| Formula | Functional | Remark | κ_total at 300 K [W/m-K] | Electronic thermal conductivity at 300 K [W/m-K] | κph at 300 K [W/m-K] |
|---|---|---|---|---|---|
| amorphous Mo44B40Ti10W6 | r2SCAN meta-GGA | a learned potential made the glass; this method failed its lab check | 5.01 | 4.41 | 0.60 |